Compound & Symmetry & Method & Result \\
\hline
MgCoAl₄ & Pmma, #51 & r²SCAN & mean Bader basin volume (Mg) 6.8 Å³; mean Bader basin volume (Co) 33.5 Å³; mean Bader basin volume (Al) 14.0 Å³ \\
HfRh₆Ga₅ & Cmmm, #65 & r²SCAN & mean Bader basin volume (Hf) 11.7 Å³; mean Bader basin volume (Rh) 16.8 Å³; mean Bader basin volume (Ga) 11.4 Å³ \\
La6AgAl2 & Immm & r²SCAN & mean Bader basin volume (La) 31.7 Å³; mean Bader basin volume (Ag) 38.0 Å³; mean Bader basin volume (Al) 30.7 Å³ \\
Ba₄Pt₃O₉ & P1, #1 & r²SCAN & mean Bader basin volume (Ba) 23.3 Å³; mean Bader basin volume (Pt) 15.0 Å³; mean Bader basin volume (O) 13.0 Å³ \\
Na₂Sr₂US₆ & C2/m, #12 & r2SCAN+rVV10 & mean Bader basin volume (Na) 9.7 Å³; mean Bader basin volume (Sr) 18.8 Å³; mean Bader basin volume (U) 17.4 Å³; mean Bader basin volume (S) 35.0 Å³ \\
Ca₃Pm₂UN₆ & C2/m, #12 & r²SCAN & mean Bader basin volume (Ca) 12.7 Å³; mean Bader basin volume (Pm) 16.7 Å³; mean Bader basin volume (U) 15.2 Å³; mean Bader basin volume (N) 16.6 Å³ \\
SrAu₂Al₃ & C2/m, #12 & r²SCAN & mean Bader basin volume (Sr) 18.4 Å³; mean Bader basin volume (Au) 34.7 Å³; mean Bader basin volume (Al) 11.4 Å³ \\
Mo₃Fe₃C & Fd-3m, #227 & r²SCAN & mean Bader basin volume (Mo) 14.3 Å³; mean Bader basin volume (Fe) 11.8 Å³; mean Bader basin volume (C) 9.3 Å³ \\
Sc₆Co₅Rh & Cmmm, #65 & r²SCAN & mean Bader basin volume (Sc) 10.6 Å³; mean Bader basin volume (Co) 20.1 Å³; mean Bader basin volume (Rh) 24.2 Å³ \\
AgAsS & Pnma, #62 & r²SCAN & mean Bader basin volume (Ag) 22.6 Å³; mean Bader basin volume (As) 22.7 Å³; mean Bader basin volume (S) 24.9 Å³ \\
LaP₅O₁₄ & P1, #1 & r²SCAN & mean Bader basin volume (La) 18.2 Å³; mean Bader basin volume (P) 2.9 Å³; mean Bader basin volume (O) 17.0 Å³ \\
RbCu₂SbBr₆ & R-3, #148 & r2SCAN+rVV10 & mean Bader basin volume (Rb) 29.1 Å³; mean Bader basin volume (Cu) 18.2 Å³; mean Bader basin volume (Sb) 20.9 Å³; mean Bader basin volume (Br) 38.2 Å³ \\
Mn₂FeB₂ & P4/mbm, #127 & r²SCAN & mean Bader basin volume (Mn) 8.9 Å³; mean Bader basin volume (Fe) 10.1 Å³; mean Bader basin volume (B) 8.4 Å³ \\
V₃Mo₂Cr & Cmmm, #65 & r²SCAN & mean Bader basin volume (V) 11.1 Å³; mean Bader basin volume (Mo) 17.9 Å³; mean Bader basin volume (Cr) 14.0 Å³ \\
Th₂CuC₂ & I4/mmm, #139 & r²SCAN & mean Bader basin volume (Th) 21.2 Å³; mean Bader basin volume (Cu) 17.6 Å³; mean Bader basin volume (C) 14.9 Å³ \\
Rb₃ICl₂ & P-3m1, #164 & r2SCAN+rVV10 & mean Bader basin volume (Rb) 29.5 Å³; mean Bader basin volume (I) 60.4 Å³; mean Bader basin volume (Cl) 40.9 Å³ \\
Nb₁₄PdPt & Cmmm, #65 & r²SCAN & mean Bader basin volume (Nb) 17.1 Å³; mean Bader basin volume (Pd) 19.7 Å³; mean Bader basin volume (Pt) 22.6 Å³ \\
BaAg2SiSe4 & I222 & r2SCAN+rVV10 & mean Bader basin volume (Ag) 22.1 Å³; mean Bader basin volume (Ba) 27.0 Å³; mean Bader basin volume (Si) 8.2 Å³; mean Bader basin volume (Se) 31.7 Å³ \\
TiTaSe₄ & P2/m, #10 & r2SCAN+rVV10 & mean Bader basin volume (Ti) 9.6 Å³; mean Bader basin volume (Ta) 13.3 Å³; mean Bader basin volume (Se) 28.3 Å³ \\
rhombohedral Ca₃SiO₅ & - & r²SCAN & mean Bader basin volume (Ca) 12.4 Å³; mean Bader basin volume (Si) 2.8 Å³; mean Bader basin volume (O) 16.5 Å³ \\
Na₂Cd₂F₇ & Cmmm, #65 & r²SCAN & mean Bader basin volume (Na) 8.8 Å³; mean Bader basin volume (Cd) 13.6 Å³; mean Bader basin volume (F) 15.2 Å³ \\
K₂Ca₄Si₈O₂₁ & P-1, #2 & r²SCAN & mean Bader basin volume (K) 20.0 Å³; mean Bader basin volume (Ca) 12.5 Å³; mean Bader basin volume (Si) 2.8 Å³; mean Bader basin volume (O) 17.5 Å³ \\
BaYPd₂As₂ & P-3m1, #164 & r²SCAN & mean Bader basin volume (Ba) 26.7 Å³; mean Bader basin volume (Y) 15.2 Å³; mean Bader basin volume (Pd) 22.7 Å³; mean Bader basin volume (As) 25.4 Å³ \\
ZrRhZnIn & F-43m, #216 & r²SCAN & mean Bader basin volume (Zr) 14.2 Å³; mean Bader basin volume (Rh) 21.5 Å³; mean Bader basin volume (Zn) 15.2 Å³; mean Bader basin volume (In) 18.0 Å³ \\